{"formula": "SrC₂O₄·H₂O", "sg": "P1̄", "case": "conduction electrons", "xc": "HSE06 + SOC", "Seebeck coefficient at 300 K (doping 1e+18 per cm³) [μV/K]": -677, "Seebeck coefficient at 300 K (doping 1e+19 per cm³) [μV/K]": -479, "Seebeck coefficient at 300 K (doping 1e+20 per cm³) [μV/K]": -284, "Seebeck coefficient at 300 K (doping 1e+21 per cm³) [μV/K]": -108}
{"formula": "Ho2O2(SO4)", "sg": "C2/c", "case": "holes", "xc": "r2SCAN + SOC", "Seebeck coefficient at 300 K (doping 1e+18 per cm³) [μV/K]": 783, "Seebeck coefficient at 300 K (doping 1e+19 per cm³) [μV/K]": 585, "Seebeck coefficient at 300 K (doping 1e+20 per cm³) [μV/K]": 386, "Seebeck coefficient at 300 K (doping 1e+21 per cm³) [μV/K]": 190}
{"formula": "Sr₂ZrGeO₆", "sg": "Fm3̄m", "case": "holes", "xc": "HSE06 + SOC", "Seebeck coefficient at 300 K (doping 1e+18 per cm³) [μV/K]": 712, "Seebeck coefficient at 300 K (doping 1e+19 per cm³) [μV/K]": 514, "Seebeck coefficient at 300 K (doping 1e+20 per cm³) [μV/K]": 320, "Seebeck coefficient at 300 K (doping 1e+21 per cm³) [μV/K]": 144}
{"formula": "KLiSi₂O₅", "sg": "P2₁", "case": "holes", "xc": "r2SCAN + SOC", "remark": "The holes are so heavy that they may hop rather than move in bands, which the calculation assumes", "Seebeck coefficient at 300 K (doping 1e+18 per cm³) [μV/K]": 813, "Seebeck coefficient at 300 K (doping 1e+19 per cm³) [μV/K]": 614, "Seebeck coefficient at 300 K (doping 1e+20 per cm³) [μV/K]": 416, "Seebeck coefficient at 300 K (doping 1e+21 per cm³) [μV/K]": 215}
{"formula": "BaCl₂·2H₂O", "sg": "P2₁/c", "case": "holes", "xc": "r2SCAN + SOC", "remark": "The holes are so heavy that they may hop rather than move in bands, which the calculation assumes", "Seebeck coefficient at 300 K (doping 1e+18 per cm³) [μV/K]": 673, "Seebeck coefficient at 300 K (doping 1e+19 per cm³) [μV/K]": 476, "Seebeck coefficient at 300 K (doping 1e+20 per cm³) [μV/K]": 283, "Seebeck coefficient at 300 K (doping 1e+21 per cm³) [μV/K]": 117}
{"formula": "SiSeS", "sg": "Ima2", "case": "conduction electrons", "xc": "r2SCAN + SOC", "Seebeck coefficient at 300 K (doping 1e+18 per cm³) [μV/K]": -522, "Seebeck coefficient at 300 K (doping 1e+19 per cm³) [μV/K]": -324, "Seebeck coefficient at 300 K (doping 1e+20 per cm³) [μV/K]": -139, "Seebeck coefficient at 300 K (doping 1e+21 per cm³) [μV/K]": -35}
{"formula": "LiP", "sg": "P21/c", "case": "electrons", "xc": "HSE06 + SOC", "Seebeck coefficient at 300 K (doping 1e+18 per cm³) [μV/K]": -430, "Seebeck coefficient at 300 K (doping 1e+19 per cm³) [μV/K]": -239, "Seebeck coefficient at 300 K (doping 1e+20 per cm³) [μV/K]": -92, "Seebeck coefficient at 300 K (doping 1e+21 per cm³) [μV/K]": -50}
{"formula": "MgGeF₆", "sg": "R3̄", "case": "conduction electrons", "xc": "HSE06 + SOC", "Seebeck coefficient at 300 K (doping 1e+18 per cm³) [μV/K]": -433, "Seebeck coefficient at 300 K (doping 1e+19 per cm³) [μV/K]": -240, "Seebeck coefficient at 300 K (doping 1e+20 per cm³) [μV/K]": -84}
{"formula": "platinum tin sulfide (PtSnS₄)", "sg": "P2/m", "case": "holes", "xc": "HSE06 + SOC", "Seebeck coefficient at 300 K (doping 1e+18 per cm³) [μV/K]": 551, "Seebeck coefficient at 300 K (doping 1e+19 per cm³) [μV/K]": 353, "Seebeck coefficient at 300 K (doping 1e+20 per cm³) [μV/K]": 163, "Seebeck coefficient at 300 K (doping 1e+21 per cm³) [μV/K]": 41}
{"formula": "palladium gold fluoride (PdAu₂F₆)", "sg": "P1̄", "case": "conduction electrons", "xc": "HSE06 + SOC", "Seebeck coefficient at 300 K (doping 1e+18 per cm³) [μV/K]": -638, "Seebeck coefficient at 300 K (doping 1e+19 per cm³) [μV/K]": -440, "Seebeck coefficient at 300 K (doping 1e+20 per cm³) [μV/K]": -244, "Seebeck coefficient at 300 K (doping 1e+21 per cm³) [μV/K]": -81}
{"formula": "magnesium cadmium telluride (Mg₃CdTe₄)", "sg": "P4̄m2", "case": "conduction electrons", "xc": "r2SCAN + SOC", "Seebeck coefficient at 300 K (doping 1e+18 per cm³) [μV/K]": -280, "Seebeck coefficient at 300 K (doping 1e+19 per cm³) [μV/K]": -112, "Seebeck coefficient at 300 K (doping 1e+20 per cm³) [μV/K]": -29}
{"formula": "K-Mg-Sn compound K₂Mg₅Sn₃", "sg": "I4/mmm", "case": "conduction electrons", "xc": "HSE06 + SOC", "Seebeck coefficient at 300 K (doping 1e+18 per cm³) [μV/K]": 18, "Seebeck coefficient at 300 K (doping 1e+19 per cm³) [μV/K]": 16, "Seebeck coefficient at 300 K (doping 1e+20 per cm³) [μV/K]": -8, "Seebeck coefficient at 300 K (doping 1e+21 per cm³) [μV/K]": -42}
{"formula": "AgAlSiS₄", "sg": "I4̄", "case": "conduction electrons", "xc": "r2SCAN + SOC", "Seebeck coefficient at 300 K (doping 1e+18 per cm³) [μV/K]": -440, "Seebeck coefficient at 300 K (doping 1e+19 per cm³) [μV/K]": -254, "Seebeck coefficient at 300 K (doping 1e+20 per cm³) [μV/K]": -138, "Seebeck coefficient at 300 K (doping 1e+21 per cm³) [μV/K]": -52}
{"formula": "strontium magnesium hydride (Sr₂Mg₃H₁₀)", "sg": "C2/m", "case": "holes", "xc": "r2SCAN + SOC", "Seebeck coefficient at 300 K (doping 1e+18 per cm³) [μV/K]": 593, "Seebeck coefficient at 300 K (doping 1e+19 per cm³) [μV/K]": 396, "Seebeck coefficient at 300 K (doping 1e+20 per cm³) [μV/K]": 209, "Seebeck coefficient at 300 K (doping 1e+21 per cm³) [μV/K]": 66}
{"formula": "LaYCu₂O₂S₂", "sg": "P4mm", "case": "conduction electrons", "xc": "HSE06 + SOC", "Seebeck coefficient at 300 K (doping 1e+18 per cm³) [μV/K]": -385}
{"formula": "Lu2ZnO4", "sg": "C2/m", "case": "holes", "xc": "r2SCAN + SOC", "Seebeck coefficient at 300 K (doping 1e+18 per cm³) [μV/K]": 661, "Seebeck coefficient at 300 K (doping 1e+19 per cm³) [μV/K]": 464, "Seebeck coefficient at 300 K (doping 1e+20 per cm³) [μV/K]": 279, "Seebeck coefficient at 300 K (doping 1e+21 per cm³) [μV/K]": 150}
{"formula": "Mg₂Si₂As₃P", "sg": "C2", "case": "holes", "xc": "HSE06 + SOC", "Seebeck coefficient at 300 K (doping 1e+18 per cm³) [μV/K]": 384, "Seebeck coefficient at 300 K (doping 1e+19 per cm³) [μV/K]": 207, "Seebeck coefficient at 300 K (doping 1e+20 per cm³) [μV/K]": 117, "Seebeck coefficient at 300 K (doping 1e+21 per cm³) [μV/K]": 72}
{"formula": "strontium molybdenum oxide (Sr₂MoO₅)", "sg": "P1", "case": "holes", "xc": "HSE06 + SOC", "remark": "The holes are so heavy that they may hop rather than move in bands, which the calculation assumes", "Seebeck coefficient at 300 K (doping 1e+18 per cm³) [μV/K]": 784, "Seebeck coefficient at 300 K (doping 1e+19 per cm³) [μV/K]": 585, "Seebeck coefficient at 300 K (doping 1e+20 per cm³) [μV/K]": 386, "Seebeck coefficient at 300 K (doping 1e+21 per cm³) [μV/K]": 180}
{"formula": "Cu₂BeGeS₄", "sg": "I4̄2m", "case": "holes", "xc": "HSE06 + SOC", "Seebeck coefficient at 300 K (doping 1e+18 per cm³) [μV/K]": 536, "Seebeck coefficient at 300 K (doping 1e+19 per cm³) [μV/K]": 339, "Seebeck coefficient at 300 K (doping 1e+20 per cm³) [μV/K]": 156, "Seebeck coefficient at 300 K (doping 1e+21 per cm³) [μV/K]": 49}
{"formula": "1T-TiSe₂", "case": "conduction electrons", "xc": "r2SCAN + SOC", "remark": "The undoped crystal's own electrons and holes change the coefficient by 10 μV/K or more up to 10²¹ per cm³ at 300 K, up to 10²¹ at 600 K and up to 10²¹ at 900 K, and the second set's often at heavier doping and lower temperature too. Those values hang on the overlap, and on giving electrons and holes the same relaxation time. r2SCAN can close a real gap. HSE06 gives these bands no gap", "Seebeck coefficient at 300 K (doping 1e+18 per cm³) [μV/K]": -15, "Seebeck coefficient at 300 K (doping 1e+19 per cm³) [μV/K]": -15, "Seebeck coefficient at 300 K (doping 1e+20 per cm³) [μV/K]": -18, "Seebeck coefficient at 300 K (doping 1e+21 per cm³) [μV/K]": -33}
{"formula": "sodium niobium oxide (NaNb₃O₈)", "sg": "Ibam", "case": "conduction electrons", "xc": "HSE06 + SOC", "Seebeck coefficient at 300 K (doping 1e+18 per cm³) [μV/K]": -604, "Seebeck coefficient at 300 K (doping 1e+19 per cm³) [μV/K]": -405, "Seebeck coefficient at 300 K (doping 1e+20 per cm³) [μV/K]": -210, "Seebeck coefficient at 300 K (doping 1e+21 per cm³) [μV/K]": -58}
{"formula": "TbBi", "sg": "Fm-3m", "case": "electrons", "xc": "r2SCAN + SOC", "remark": "The undoped crystal's own electrons and holes change the coefficient by 10 μV/K or more up to 10²¹ per cm³ at 300 K, up to 10²¹ at 600 K and up to 10²¹ at 900 K, and the second set's often at heavier doping and lower temperature too. Those values hang on the overlap, and on giving electrons and holes the same relaxation time. r2SCAN can close a real gap. In the DFT code and without spin-orbit coupling, HSE06 gives these bands no gap", "Seebeck coefficient at 300 K (doping 1e+18 per cm³) [μV/K]": -7, "Seebeck coefficient at 300 K (doping 1e+19 per cm³) [μV/K]": -7, "Seebeck coefficient at 300 K (doping 1e+20 per cm³) [μV/K]": -7, "Seebeck coefficient at 300 K (doping 1e+21 per cm³) [μV/K]": -9}
{"formula": "yttrium magnesium copper phosphide (YMgCuP₂)", "sg": "P3m1", "case": "holes", "xc": "HSE06 + SOC", "Seebeck coefficient at 300 K (doping 1e+18 per cm³) [μV/K]": 431, "Seebeck coefficient at 300 K (doping 1e+19 per cm³) [μV/K]": 238, "Seebeck coefficient at 300 K (doping 1e+20 per cm³) [μV/K]": 82, "Seebeck coefficient at 300 K (doping 1e+21 per cm³) [μV/K]": 27}
{"formula": "SrGeO₄H₂", "sg": "I4̄2d", "case": "holes", "xc": "r2SCAN + SOC", "remark": "The holes are so heavy that they may hop rather than move in bands, which the calculation assumes", "Seebeck coefficient at 300 K (doping 1e+18 per cm³) [μV/K]": 781, "Seebeck coefficient at 300 K (doping 1e+19 per cm³) [μV/K]": 583, "Seebeck coefficient at 300 K (doping 1e+20 per cm³) [μV/K]": 385, "Seebeck coefficient at 300 K (doping 1e+21 per cm³) [μV/K]": 192}
{"formula": "copper molybdenum oxide (Cu₂MoO₄)", "sg": "Fddd", "case": "conduction electrons", "xc": "r2SCAN + SOC", "Seebeck coefficient at 300 K (doping 1e+18 per cm³) [μV/K]": -704, "Seebeck coefficient at 300 K (doping 1e+19 per cm³) [μV/K]": -506, "Seebeck coefficient at 300 K (doping 1e+20 per cm³) [μV/K]": -310, "Seebeck coefficient at 300 K (doping 1e+21 per cm³) [μV/K]": -130}
{"formula": "MgTeO₃", "sg": "Pnma", "case": "holes", "xc": "r2SCAN + SOC", "Seebeck coefficient at 300 K (doping 1e+18 per cm³) [μV/K]": 709, "Seebeck coefficient at 300 K (doping 1e+19 per cm³) [μV/K]": 511, "Seebeck coefficient at 300 K (doping 1e+20 per cm³) [μV/K]": 313, "Seebeck coefficient at 300 K (doping 1e+21 per cm³) [μV/K]": 121}
{"formula": "ErPtSb", "sg": "F-43m", "case": "electrons", "xc": "HSE06", "Seebeck coefficient at 300 K (doping 1e+18 per cm³) [μV/K]": -214, "Seebeck coefficient at 300 K (doping 1e+19 per cm³) [μV/K]": -142, "Seebeck coefficient at 300 K (doping 1e+20 per cm³) [μV/K]": -159, "Seebeck coefficient at 300 K (doping 1e+21 per cm³) [μV/K]": -61}
{"formula": "barium yttrium tungsten oxide (Ba₃Y₂WO₉)", "sg": "P3̄m1", "case": "holes", "xc": "r2SCAN + SOC", "Seebeck coefficient at 300 K (doping 1e+18 per cm³) [μV/K]": 636, "Seebeck coefficient at 300 K (doping 1e+19 per cm³) [μV/K]": 440, "Seebeck coefficient at 300 K (doping 1e+20 per cm³) [μV/K]": 261, "Seebeck coefficient at 300 K (doping 1e+21 per cm³) [μV/K]": 147}
{"formula": "IrGa3", "sg": "P42/mnm", "case": "electrons", "xc": "HSE06 + SOC", "Seebeck coefficient at 300 K (doping 1e+18 per cm³) [μV/K]": 36, "Seebeck coefficient at 300 K (doping 1e+19 per cm³) [μV/K]": 2, "Seebeck coefficient at 300 K (doping 1e+20 per cm³) [μV/K]": -43}
{"formula": "melilite-type Ho₂Be₂SiO₇", "case": "conduction electrons", "xc": "r2SCAN + SOC", "Seebeck coefficient at 300 K (doping 1e+18 per cm³) [μV/K]": -426, "Seebeck coefficient at 300 K (doping 1e+19 per cm³) [μV/K]": -234, "Seebeck coefficient at 300 K (doping 1e+20 per cm³) [μV/K]": -81, "Seebeck coefficient at 300 K (doping 1e+21 per cm³) [μV/K]": -14}
{"formula": "HfNI", "sg": "R3̄m", "case": "holes", "xc": "r2SCAN + SOC", "remark": "The undoped crystal's own electrons and holes change the coefficient by 10 μV/K or more up to 10¹⁸ per cm³ at 900 K, and the second set's often at heavier doping and lower temperature too. Those values hang on the gap, and on giving electrons and holes the same relaxation time. r2SCAN usually makes a gap too narrow. HSE06 gives these bands a gap of 1.32 eV", "Seebeck coefficient at 300 K (doping 1e+18 per cm³) [μV/K]": 441, "Seebeck coefficient at 300 K (doping 1e+19 per cm³) [μV/K]": 248, "Seebeck coefficient at 300 K (doping 1e+20 per cm³) [μV/K]": 89, "Seebeck coefficient at 300 K (doping 1e+21 per cm³) [μV/K]": 20}
{"formula": "cesium palladium arsenide (Cs₂PdAs₂)", "sg": "Cmcm", "case": "conduction electrons", "xc": "HSE06 + SOC", "Seebeck coefficient at 300 K (doping 1e+18 per cm³) [μV/K]": -586, "Seebeck coefficient at 300 K (doping 1e+19 per cm³) [μV/K]": -389, "Seebeck coefficient at 300 K (doping 1e+20 per cm³) [μV/K]": -204, "Seebeck coefficient at 300 K (doping 1e+21 per cm³) [μV/K]": -66}